First-principles data

tetragonal Zn2SeTe in P-4m2 (uniaxial [001] strain of +2%) was studied in PBE0, where its calculated band gap equals 2.34 eV. Experiment gives unstrained ZnSe0.5Te0.5 (alloy, F-43m) a band gap of 2.3 eV. monoclinic KFe2TcS4 (potassium iron technetium sulfide) in Cm was studied in a learned potential, which relaxed it where DFT didn't, where its MLFF-relaxed volume equals 24.31 Å³/atom, its energy of formation from structural optimisation using only a machine-learning force field equals -0.634 eV per atom and its MLIP hull distance at the MLIP-optimized geometry equals 128 meV/atom. Within DFT-PBEsol, rhombohedral WVCS in R3m is found to have a cell volume per atom of 11.9 Å³/atom. Within DFT-r2SCAN, tetragonal Np3Ir2Ga9 intermetallic in I4/mmm is found to have a volumetric mass density of 10.64 g cm⁻³, an energy above the lowest-energy combination of other phases of 105 meV/atom, a cohesive energy per atom of 4.27 eV per atom and a N(EF) of 0.47 per eV per atom. Within DD-r2SCANH with spin-orbit coupling, cubic Rb3AlF6 (rubidium aluminum fluoride) in Fm-3m is found to have an Eg^dir − Eg (DD-r2SCANH) of 0.00 eV. A two-dimensional crystal of GaSe (gallium monoselenide) (parallel bilayer, Se-on-Ga stacking) was studied in rev-vdW-DF2, where its EA equals 4.32 eV. Within DFT-HSE06, orthorhombic ThSe2 (thorium(IV) selenide) in Pnma is found to have a calculated smallest direct gap of 1.23 eV. Within DFT-r2SCAN, FeNiCuGe in Pmmm is found to have a volumetric mass density of 8.76 g cm⁻³, a cohesive energy per atom of 4.29 eV per atom and a N(EF) of 0.525 per eV per atom. NdPt2B2C in I4/mmm was studied in r2SCAN+rVV10 (remark: 4f moments left out), where its net magnetization equals 0.00 μ_B/atom. orthorhombic LiBiO2 (lithium bismuth oxide) in Ibam was studied in DFT-r2SCAN, where its volumetric mass density equals 7.17 g cm⁻³, its energy above the lowest-energy combination of other phases equals 6 meV/atom and its cohesive energy per atom equals 3.98 eV per atom. UB2O6 in C2 was studied in r2SCAN+rVV10, where its shear modulus G equals 37 GPa and its Young's modulus E equals 91 GPa. A two-dimensional crystal of monoclinic BiSb3Te6 in Pm (2-layer-thick film) was studied in PBE+D3(BJ), where its energy of cleavage equals 0.45 J m⁻². hexagonal MnS (manganous sulfide) in P6_3mc was studied in DFT-HSE06, where its net magnetization equals 0.00 μ_B/atom. Within DFT-HSE06, cubic SrGa2O4 (strontium gallate) in Fd-3m is found to have a calculated smallest direct gap of 4.10 eV, a volumetric mass density of 5.52 g cm⁻³ and an energy above the lowest-energy combination of other phases of 238 meV/atom. Within r2SCAN with independent particles and HSE06's gap, trigonal Ba3Ti3O12B2 in P31m is found to have an ε∞ (IPA) of 4.05, an Abbe value of 27.7, a polarization-dependent absorption edge shift of 0.19 eV and a linear absorption coefficient at a wavelength of 589 nm of 0.00 per μm. hexagonal LiLuSi (lithium lutetium silicide) in P-62m (spin polarization neglected) was studied in DFT-r2SCAN, where its bulk modulus equals 69 GPa.